Simulation summary

Calculations on Li2CuUSe4 (P2/m) with r2SCAN yield a computed electronic band gap E_g with SOC included of 0.00 eV.

With HSE06, we obtain for PdSn4S3 (Pm) a computed electronic band gap E_g with SOC included of 0.00 eV.

With r2SCAN, we obtain for YAm4O9 (Imm2) a computed electronic band gap E_g with SOC included of 0.00 eV.

Calculations on Rh3Ir2Pt (P4/mmm) with r2SCAN yield a computed electronic band gap E_g with SOC included of 0.00 eV.

Calculations on Yb2Cu4As3 (P-62m) with r2SCAN yield a computed electronic band gap E_g with SOC included of 0.00 eV.

Calculations on Fr5PdO2Se (P4/mmm, #123) with r²SCAN+rVV10 yield a computed electronic band gap E_g with SOC included of 0.00 eV.

With r²SCAN+rVV10, we obtain for K4Ho3BiTe8 (R-3m, #166) (remark: 4f levels left out) a computed electronic band gap E_g with SOC included of 1.36 eV.

Calculations on Nb2V3W (R-3m) with r2SCAN yield a computed electronic band gap E_g with SOC included of 0.00 eV.

With HSE06, we obtain for LiTlMg2Zn4S8 (Pmn2_1, #31) a computed electronic band gap E_g with SOC included of 2.65 eV.

With HSE06, we obtain for a random mixed crystal of Mg0.255Pb0.745S (Fm-3m, #225) a computed electronic band gap E_g with SOC included of 1.15 eV.

Calculations on Mg2CuAuAs2 (Pm) with HSE06 yield a computed electronic band gap E_g with SOC included of 0.00 eV.

With r2SCAN, we obtain for CrB-type HfPt a computed electronic band gap E_g with SOC included of 0.00 eV.

Calculations on In5Ga5Sn (P-6m2, #187) with r2SCAN yield a computed electronic band gap E_g with SOC included of 0.00 eV.

With HSE06, we obtain for a random mixed crystal of MgGe0.375Ti0.625O3 (R-3, #148) a computed electronic band gap E_g with SOC included of 5.23 eV.

With r2SCAN, we obtain for CeNp2Zr3N6 (C2/m, #12) a computed electronic band gap E_g with SOC included of 0.00 eV.

Calculations on V2Au (C2/m) with r2SCAN yield a computed electronic band gap E_g with SOC included of 0.00 eV.

Calculations on Zr6GaBi (Pm-3) with r2SCAN yield a computed electronic band gap E_g with SOC included of 0.00 eV.

With r²SCAN+rVV10, we obtain for Rb4La3SbS8 (R-3m) a computed electronic band gap E_g with SOC included of 2.40 eV.

Calculations on PdPt4Se8 (R-3m, #166) with HSE06 yield a computed electronic band gap E_g with SOC included of 0.00 eV.

Calculations on Cu6VWSe8 (F-43m, #216) with HSE06 yield a computed electronic band gap E_g with SOC included of 1.23 eV.

Calculations on SrAu2InGa (P4/nmm, #129) with r2SCAN yield a computed electronic band gap E_g with SOC included of 0.00 eV.

With HSE06, we obtain for BiCoS2 (R-3m, #166) a computed electronic band gap E_g with SOC included of 0.00 eV.

Calculations on La2Ir2Ga (Immm, #71) with r2SCAN yield a computed electronic band gap E_g with SOC included of 0.00 eV.

With r²SCAN+rVV10, we obtain for KAg2SbBr8 (P-1) a computed electronic band gap E_g with SOC included of 0.00 eV.